First-principles data

[PET-MAD-S 1.6 (machine-learned potential)] rhombohedral TeSe2 (R-3m, #166) (remark: doubtful: it includes the strain energy of another functional's geometry): ΔE (vs. C2 phase) = -32.22 meV/atom